Computed values

LiBO2 (I-42d), boron interstitial (B(i)) by r2SCAN with HSE06 band edges (remark: further charges may be stable) → unpaired-electron count n_unp at a net charge of +3 0.00, unpaired-electron count n_unp at a net charge of +1 0.00, unpaired-electron count n_unp at a net charge of -1 0.00, unpaired-electron count n_unp at a net charge of -3 0.00
tetragonal SrTiO3 (I4/mcm), substitutional cerium impurity at the strontium site (Ce(Sr)) by r2SCAN with HSE06 band edges (remark: further charges may be stable; By its imaginary polar vibration the perfect crystal would distort at 0 K, and these numbers are for the undistorted form) → unpaired-electron count n_unp at a net charge of +2 0.00, unpaired-electron count n_unp at a net charge of +1 1
tetragonal BaTiO3 (P4mm), substitutional copper impurity at the barium site (Cu(Ba)) by r2SCAN with HSE06 band edges (remark: By its imaginary polar vibration the perfect crystal would distort at 0 K, and these numbers are for the undistorted form) → unpaired-electron count n_unp at a net charge of +1 0.00, unpaired-electron count n_unp at a net charge of 0 1, unpaired-electron count n_unp at a net charge of -1 0.00
copper molybdenum selenide (Cu2MoSe4) (P-42m), substitutional magnesium impurity at the copper site (Mg(Cu)) by r2SCAN+rVV10 with HSE06 band edges (remark: further charges may be stable) → unpaired-electron count n_unp at a net charge of +1 0.00, unpaired-electron count n_unp at a net charge of 0 1